Computed values

Calculations on a neutral Ge interstitial in Ge3Si (space group P3m1) (36-atom cell, Ge-rich) with BLYP (remark: doubtful: it includes the strain energy of another functional's geometry) yield a defect formation energy of 4.2 eV.